First-principles data

Hf$_{3}$Cu$_{4}$Ga$_{2}$ (C2/m) was studied in r2SCAN meta-GGA, where its optical dielectric constant (real part, 633 nm) equals -2.4 and its ε$_{2}$ at 633 nm equals 16.
InZr$_{4}$N$_{3}$ (P6$_{3}$/mmc) was studied in r2SCAN meta-GGA, where its optical dielectric constant (real part, 633 nm) equals -4.3 and its ε$_{2}$ at 633 nm equals 25.
YNi$_{5}$Ga$_{7}$ (Imm2) was studied in r2SCAN meta-GGA, where its optical dielectric constant (real part, 633 nm) equals 0.96 and its ε$_{2}$ at 633 nm equals 15.
Within r2SCAN meta-GGA, SrCoGa$_{6}$ (P4/mmm) is found to have an optical dielectric constant (real part, 633 nm) of 0.19 and an ε$_{2}$ at 633 nm of 20.
Within r2SCAN meta-GGA, Ac$_{3}$Al$_{4}$Si$_{6}$ (P$\bar{3}$m1) is found to have an optical dielectric constant (real part, 633 nm) of 5.3 and an ε$_{2}$ at 633 nm of 14.
PdAg$_{2}$F (P$\bar{6}$m2) was studied in r2SCAN meta-GGA, where its optical dielectric constant (real part, 633 nm) equals 1.4 and its ε$_{2}$ at 633 nm equals 8.8.
DyPdAs (Pnma) was studied in r2SCAN meta-GGA, where its optical dielectric constant (real part, 633 nm) equals 15 and its ε$_{2}$ at 633 nm equals 18.
Within r2SCAN meta-GGA, Mg$_{8}$PdAg$_{2}$ (C2/m) is found to have an optical dielectric constant (real part, 633 nm) of -19 and an ε$_{2}$ at 633 nm of 21.
Within r2SCAN meta-GGA, CaZrAs$_{2}$ (R$\bar{3}$m) is found to have an optical dielectric constant (real part, 633 nm) of 0.36 and an ε$_{2}$ at 633 nm of 15.
TiNb$_{2}$B$_{6}$ (P6/mmm) was studied in r2SCAN meta-GGA, where its optical dielectric constant (real part, 633 nm) equals -10 and its ε$_{2}$ at 633 nm equals 17.
Zr2AuN (Cmcm) was studied in r2SCAN meta-GGA, where its optical dielectric constant (real part, 633 nm) equals -1.3 and its ε$_{2}$ at 633 nm equals 22.
Within r2SCAN meta-GGA, LaRh2IrGa4 (R-3m) is found to have an optical dielectric constant (real part, 633 nm) of 2.0 and an ε$_{2}$ at 633 nm of 15.